First-principles data

Q: What does DFT (r2SCAN) give for LaSeS (space group P4/nmm)?
A: The electrons per atom (filled shells, La 5d) is 1.8, the electrons per atom (filled shells, La 4f) is 0.2, the band centre from the Fermi level (filled shells, La 4f) is -2.58 eV, the electrons per atom (filled shells, Se 4p) is 4.2, the band centre from the Fermi level (filled shells, Se 4p) is -3.52 eV and the electrons per atom (filled shells, S 3p) is 4.7.

Task: estimate the DFT (r2SCAN) result for YbAg3Al2 (space group Cmmm).
Answer: electrons per atom (filled shells, Al 3p) 2.6 and band centre from the Fermi level (filled shells, Al 3p) -3.16 eV

Task: estimate the r2SCAN+rVV10 result for Ba$_6$PdAs$_2$N (space group P2$_1$/c, no. 14).
Answer: electrons per atom (filled shells, Ba 5p) 6.0, band centre from the Fermi level (filled shells, Ba 5p) -14.20 eV, electrons per atom (filled shells, Pd 4d) 9.7, band centre from the Fermi level (filled shells, Pd 4d) -3.04 eV, electrons per atom (filled shells, As 4s) 1.8 and band centre from the Fermi level (filled shells, As 4s) -10.04 eV

Q: What does DFT (r2SCAN) give for MgNiSi (space group Pnma, no. 62)?
A: The electrons per atom (filled shells, Ni 3d) is 9.0, the band centre from the Fermi level (filled shells, Ni 3d) is -2.59 eV, the electrons per atom (filled shells, Si 3p) is 3.6 and the band centre from the Fermi level (filled shells, Si 3p) is -3.79 eV.

Q: What does r2SCAN+rVV10 give for C$_2$H$_8$NO$_6$P (space group P2$_1$/c, no. 14)?
A: The electrons per atom (filled shells, C 2p) is 2.3, the band centre from the valence band top (filled shells, C 2p) is -4.96 eV, the electrons per atom (filled shells, H 1s) is 0.5, the band centre from the valence band top (filled shells, H 1s) is -6.15 eV, the electrons per atom (filled shells, P 3p) is 1.1 and the band centre from the valence band top (filled shells, P 3p) is -5.07 eV.

Q: What does DFT (r2SCAN) give for Bi$_2$InS$_4$F (space group C2/m, no. 12)?
A: The electrons per atom (filled shells, Bi 6s) is 1.9, the band centre from the valence band top (filled shells, Bi 6s) is -9.63 eV, the electrons per atom (filled shells, Bi 6p) is 1.9, the band centre from the valence band top (filled shells, Bi 6p) is -3.03 eV, the electrons per atom (filled shells, In 5s) is 0.9 and the band centre from the valence band top (filled shells, In 5s) is -5.94 eV.

Task: estimate the DFT (r2SCAN) result for ZrVAs (space group I4/mmm, no. 139).
Answer: electrons per atom (filled shells, As 4p) 3.8 and band centre from the Fermi level (filled shells, As 4p) -4.63 eV

Q: What does DFT (r2SCAN) give for Ti$_2$Rh$_3$In$_2$ (space group R$\bar{3}$m, no. 166)?
A: The electrons per atom (filled shells, Ti 3d) is 2.7, the band centre from the Fermi level (filled shells, Ti 3d) is -2.64 eV, the electrons per atom (filled shells, Rh 4d) is 8.3, the band centre from the Fermi level (filled shells, Rh 4d) is -3.14 eV, the electrons per atom (filled shells, In 5s) is 1.1 and the band centre from the Fermi level (filled shells, In 5s) is -6.39 eV.

Task: estimate the DFT (r2SCAN) result for MgTiIrGa (space group F-43m).
Answer: electrons per atom (filled shells, Ga 4p) 2.8 and band centre from the Fermi level (filled shells, Ga 4p) -3.45 eV

Task: estimate the r2SCAN+rVV10 result for CuH$_8$C$_{10}$O$_4$F$_6$ (space group P$\bar{1}$, no. 2).
Answer: electrons per atom (filled shells, Cu 3d) 9.2, band centre from the valence band top (filled shells, Cu 3d) -2.35 eV, electrons per atom (filled shells, H 1s) 0.6, band centre from the valence band top (filled shells, H 1s) -5.26 eV, electrons per atom (filled shells, C 2p) 2.3 and band centre from the valence band top (filled shells, C 2p) -5.63 eV

Task: estimate the DFT (r2SCAN) result for YPd4Pt (space group C2/m).
Answer: electrons per atom (filled shells, Y 4d) 1.9, band centre from the Fermi level (filled shells, Y 4d) -3.13 eV, electrons per atom (filled shells, Pd 4d) 9.3, band centre from the Fermi level (filled shells, Pd 4d) -2.57 eV, electrons per atom (filled shells, Pt 5d) 9.0 and band centre from the Fermi level (filled shells, Pt 5d) -2.85 eV

Q: What does DFT (r2SCAN) give for Y3PtSn2 (space group Pnma)?
A: The electrons per atom (filled shells, Sn 5p) is 3.2 and the band centre from the Fermi level (filled shells, Sn 5p) is -2.25 eV.